Task: estimate the HSE06 hybrid DFT result for inverse spinel Ga<sub>2</sub>MgO<sub>4</sub> (#74).
Answer: bulk modulus in HSE06 197 GPa, shear modulus in HSE06 102 GPa and Young's modulus in HSE06 261 GPa
In the lab, Ga2MgO4 (spinel, Fd-3m) shows a bulk modulus of 192 GPa (single crystal, 298 K, derived from measured elastic stiffnesses).